{"formula": "Sr2Zn2O2TeSe", "sg": "#156", "xc": "DFT (r2SCAN)", "11 component of the elastic stiffness tensor in Voigt notation [GPa]": 107, "12 component of the elastic stiffness tensor in Voigt notation [GPa]": 47.5, "13 component of the elastic stiffness tensor in Voigt notation [GPa]": 32.3, "33 component of the elastic stiffness tensor in Voigt notation [GPa]": 80.7, "44 component of the elastic stiffness tensor in Voigt notation [GPa]": 27.3, "14 component of the elastic stiffness tensor in Voigt notation [GPa]": 1.5}
{"formula": "Sc2RhGeSi", "sg": "#12", "xc": "DFT (r2SCAN)", "44 component of the elastic stiffness tensor in Voigt notation [GPa]": 70.6, "55 component of the elastic stiffness tensor in Voigt notation [GPa]": 71.8, "66 component of the elastic stiffness tensor in Voigt notation [GPa]": 86.9, "15 component of the elastic stiffness tensor in Voigt notation [GPa]": 3.1, "25 component of the elastic stiffness tensor in Voigt notation [GPa]": 4.6, "35 component of the elastic stiffness tensor in Voigt notation [GPa]": 11.8}
{"formula": "MgV4O10·4H2O", "sg": "#2", "xc": "r²SCAN+U", "45 component of the elastic stiffness tensor in Voigt notation [GPa]": -1.9, "46 component of the elastic stiffness tensor in Voigt notation [GPa]": -0.6, "56 component of the elastic stiffness tensor in Voigt notation [GPa]": 7.3}
{"formula": "C10H12O14Y2", "sg": "#2", "xc": "r²SCAN+rVV10", "24 component of the elastic stiffness tensor in Voigt notation [GPa]": 5.3, "25 component of the elastic stiffness tensor in Voigt notation [GPa]": -4.9, "26 component of the elastic stiffness tensor in Voigt notation [GPa]": 12.9, "34 component of the elastic stiffness tensor in Voigt notation [GPa]": -11.9, "35 component of the elastic stiffness tensor in Voigt notation [GPa]": 7.3, "36 component of the elastic stiffness tensor in Voigt notation [GPa]": 2.8}
{"formula": "NiSnO3", "sg": "R3c", "xc": "r²SCAN+U", "11 component of the elastic stiffness tensor in Voigt notation [GPa]": 326, "12 component of the elastic stiffness tensor in Voigt notation [GPa]": 146, "13 component of the elastic stiffness tensor in Voigt notation [GPa]": 134, "33 component of the elastic stiffness tensor in Voigt notation [GPa]": 279, "44 component of the elastic stiffness tensor in Voigt notation [GPa]": 102, "14 component of the elastic stiffness tensor in Voigt notation [GPa]": -4.0}
{"formula": "Ba5Bi3O", "sg": "#140", "xc": "r²SCAN+rVV10", "11 component of the elastic stiffness tensor in Voigt notation [GPa]": 55.0, "12 component of the elastic stiffness tensor in Voigt notation [GPa]": 11.9, "13 component of the elastic stiffness tensor in Voigt notation [GPa]": 20.2, "33 component of the elastic stiffness tensor in Voigt notation [GPa]": 45.0, "44 component of the elastic stiffness tensor in Voigt notation [GPa]": 25.0, "66 component of the elastic stiffness tensor in Voigt notation [GPa]": 19.6}
{"formula": "Ba2Sr2Pt", "sg": "#12", "xc": "r²SCAN+rVV10", "11 component of the elastic stiffness tensor in Voigt notation [GPa]": 24.0, "12 component of the elastic stiffness tensor in Voigt notation [GPa]": 7.4, "13 component of the elastic stiffness tensor in Voigt notation [GPa]": 6.2, "22 component of the elastic stiffness tensor in Voigt notation [GPa]": 27.9, "23 component of the elastic stiffness tensor in Voigt notation [GPa]": 7.8, "33 component of the elastic stiffness tensor in Voigt notation [GPa]": 26.8}
{"formula": "Tl2VF6", "sg": "Immm", "xc": "r²SCAN+U", "remark": "elastically unstable", "11 component of the elastic stiffness tensor in Voigt notation [GPa]": 32.3, "12 component of the elastic stiffness tensor in Voigt notation [GPa]": 19.6, "13 component of the elastic stiffness tensor in Voigt notation [GPa]": 19.2, "22 component of the elastic stiffness tensor in Voigt notation [GPa]": 32.1, "23 component of the elastic stiffness tensor in Voigt notation [GPa]": 18.4, "33 component of the elastic stiffness tensor in Voigt notation [GPa]": 32.4}